First-principles data

Task: estimate the GGA-PBEsol result for Cu2Ta (Fmmm, no. 69) (remark: doubtful: it relaxed to a cell whose proportions differ from the given one's by over 8%).
Answer: cell volume V (Z = 4) 161.8 Å³

Task: estimate the r2SCAN+rVV10 result for MoCsO2F3 (Imm2, no. 44).
Answer: cell volume V 241.1 Å³ and number of formula units Z 2

Task: estimate the PBE+U result for Cr2Si2O7 (C2/m, no. 12).
Answer: cell volume V (22 atoms) 240.5 Å³

Q: What does r²SCAN give for AlCr6P (Pm-3, no. 200)?
A: The cell volume V is 94.40 Å³, the number of atoms in the cell is 8 and the volume per atom is 11.80 Å³.